Simulation summary

compound	space group	system	theory	remark	result
YNbF6	P-1	-	r2SCAN+rVV10	-	volume 13.4 Å³ per atom
Zn11SnTe8Se4	P1	-	r2SCAN+rVV10	-	bulk modulus 47 GPa
h-BN	P63/mmc	Mg on B's site next to Mg on B's site	r2SCAN	Mg_B–Mg_B(+2) can rearrange into a lower defect; the host may rearrange around Mg_B–Mg_B(+2); Mg_B–Mg_B can rearrange into a lower defect	binding energy (positive if they attract) (Mg_B(+1) + Mg_B(+1) → Mg_B–Mg_B(+2)) 1.42 eV
TaMoCN	Pmm2	-	r2SCAN	-	volume 10.6 Å³ per atom
AgCuHgGeSe4	I-4	-	r2SCAN+rVV10	-	mean phonon frequency 131 cm-1; Debye temperature of the mean phonon frequency 252 K; widest phonon gap 42 cm-1; zero point energy 24.4 meV/atom; isochoric specific heat at 298 K 0.251 J/(g K)
As₂InTe₃Y₆	C2/m, #12	-	r2SCAN+rVV10	-	shear modulus 40.3 GPa; Young's modulus 101 GPa; Poisson ratio 0.25; density 5.91 g/cm³; hydrostatic bulk modulus 67.5 GPa; universal anisotropy index 1.3
AsBeNa	P6₃/mmc, #194	-	DD-r2SCANH	-	theoretical band gap 2.26 eV
NiV₇	Im-3m, #229	-	HSE06	-	density of states within about 0.4 eV of the Fermi level 0.907 states/eV per atom